- Y₀.₅Ga₁.₅Se₃ (space group #9), random alloy: r²SCAN (remark: The cell didn't keep the structure that is given, since its atoms moved up to 1.9 Å from their sites, so its values are those of a distorted form) average Ga–Se bond length 2.43 angstrom, average Y–Se bond length 2.81 angstrom